BaMnFeF₇ [Cc, no. 9]; r2SCAN+U; nearest neighbours (Fe–F) 1.90 Å; nearest neighbours (Mn–F) 2.06 Å; nearest neighbours (Ba–F) 2.68 Å
Ti₃Nb₃Ge₄ [Amm2, no. 38]; r²SCAN; nearest neighbours (Ge–Ge) 2.50 Å; nearest neighbours (Ti–Ge) 2.58 Å; nearest neighbours (Nb–Ge) 2.63 Å